First-principles data

Crystal & Space group & Theory & Result \\
\hline
3C-carborundum & No. 216 & PBE+D3(BJ) & unit cell volume (Z = 4) 82.64 Å³; volume per atom 10.33 Å³ \\
TiCu & No. 123 & LDA & unit cell volume (2 atoms) 26.30 Å³ \\